Calculated properties

[DFT-PBEsol] cubic zirconium mononitride, Pt at infinite dilution: solution energy of Pt = 2.53 eV, solution enthalpy ΔH_sol of Pt at the solid solubility limit = 4.15 eV, Pt-induced volume change per dopant atom = 17.0 Å3
[DFT-r2SCAN] Bi2CaO4 [Pnma, #62]: mean Bader atomic volume of calcium = 12.2 Å3, mean Bader atomic volume of bismuth = 18.0 Å3, mean Bader atomic volume of oxygen = 14.4 Å3
[DFT-r2SCAN] Sc4RhPd2In [R-3m]: color coordinate L* = 69, CIELAB a* = 4, b* (CIELAB color) = 8, chroma C* = 9
[DFT-r2SCAN] Zn2Mn [I4/mmm, #139]: reflectance trough wavelength = 400 nm, reflectance at the dip = 46 %
[DFT-r2SCAN] YCuTeS [R-3m]: ΔH_f = -1.30 eV/atom
[DFT-r2SCAN] Al3IrZr3 [Cmcm, #63]: unscreened intraband plasma energy = 3.91 eV, smallest principal value of unscreened ħω_p = 2.44 eV, lowest plasmon energy = 17.25 eV, LSPR quality factor −ε′/ε″ (λ = 633 nm) = 0.04, solar absorptivity of the opaque material = 44 %, luminous transmittance T_lum for a 10 nm thin film = 28 %
[DFT-r2SCAN] Pa2AcCeO8 [I-4m2, #119]: volume per atom = 14.3 A^3/atom
[r2SCAN+rVV10] YLaCa2Te4 [P2/m, #10]: principal EFG component V_zz at the La site = -0.66 ×10²¹ V/m², quadrupole asymmetry parameter for lanthanum = 0.29, La NQCC (absolute value) = 3.31 MHz, highest nuclear quadrupole resonance frequency of lanthanum = 0.703 MHz, principal EFG component V_zz at the Y site = -0.63 ×10²¹ V/m², quadrupole asymmetry parameter for yttrium = 0.48
[HSE06 + spin-orbit coupling] CdZnSi2P4 [I-4], electrons: Seebeck coefficient α for a doping density of 1e+18/cm³ at 900 K = -628 uV/K, Seebeck coefficient α for a doping density of 1e+19/cm³ at 900 K = -431 uV/K, Seebeck coefficient α for a doping density of 1e+20/cm³ at 900 K = -247 uV/K, Seebeck coefficient α for a doping density of 1e+21/cm³ at 900 K = -104 uV/K
[DFT-r2SCAN] PdMnHf4 [P4/mmm, #123]: interstitial electron count per f.u. = 0.40
[MACE-MPA-0 (machine-learned potential)] Cu3Ti-type SnCu3, shear strain of +3% between the [010] and [100] directions: minimum optical phonon frequency ω_min at the Γ point (imaginary modes negative) = 82.15 cm^-1
[DFT-r2SCAN] AuAsO4 [I-4]: energy above hull (E_hull) = 51 meV per atom, E_coh = 3.70 eV/atom, crystallographic density D_x = 6.85 g/cm3, formation enthalpy with spin-orbit coupling = -0.775 eV/atom
[DFT-PBEsol] Co7Nb [Fm-3m, #225]: volume per atom = 11.2 A^3/atom
[r2SCAN with HSE06 band edges] cubic BZO [Pm-3m, #221], barium antisite on the zirconium site (Ba_Zr) (remark: further charges may be stable): number of unpaired electrons in the +3 charge state = 1, number of unpaired electrons in the 0 charge state = 0.00, number of unpaired electrons in the -2 charge state = 0.00
[DFT-r2SCAN] Gd5Po2O10Cl3 [C2/m, #12]: E_coh = 5.64 eV/atom, crystallographic density D_x = 6.92 g/cm3, formation enthalpy with spin-orbit coupling = -2.744 eV/atom
[DFT-PBEsol] AlIn2YN4 [Pm, #6], in the YGa2AlN4 lattice: calculated energy band gap = 1.06 eV
[DFT-PBEsol] Ca4S3Se [P4/mmm, #123], pressurized to 1.5 GPa: minimum optical phonon frequency ω_min at the Γ point (imaginary modes negative) = 73.27 cm^-1, direction-averaged optical dielectric constant = 5.438, static refractive index n(0) averaged over directions = 2.332, signed birefringence (n_ε − n_ω) = -0.004
[DFT-r2SCAN] RhRb2F6 [P-3m1, #164], substitutional barium on the rubidium site (Ba_Rb), 1/6 substitution: unit cell dimension a = 5.868 Å, unit-cell parameter c = 4.715 Å, average of the 12 shortest interatomic distances from the doping site = 2.870 Å, relative change in volume per atom = -2.885 %
[r2SCAN+rVV10] Be2ZnRb2Te4 [Ibam, #72]: volume per atom = 29.9 A^3/atom
[DFT-r2SCAN] C15 Ir2Lu: near-Fermi-level density of states (DOS, window half-width ≈ 0.2 eV) = 0.615 states/eV per atom, ħω_p (directional average) = 2.748 eV, orientationally averaged ρλ figure of merit = 21.39 10⁻¹⁶ Ω m²
[r2SCAN+D3(BJ)] C4H6O [C2/c, #15]: calculated direct band gap = 3.939 eV
[DFT-r2SCAN] Fe3Cr3GeAs2 [P-62m, #189]: μ_0M = 0.43 T, spin polarisation P(E_F) = 37 %
[HSE03] WPb3O6 [Fm-3m, #225], pressurized to 3 GPa: calculated direct band gap = 0.973 eV
[DFT-r2SCAN] Cu4MgNiGa2S8 [I-4m2]: crystallographic density D_x = 4.11 g/cm3, energy relative to the most stable decomposition products = 44 meV per atom, E_coh = 3.87 eV/atom, density of states at the Fermi energy = 0.48 per eV per atom